DFT results

1. HfNi7 (P-6m2): GAM unit-cell volume (Z = 1) 96.97 Å³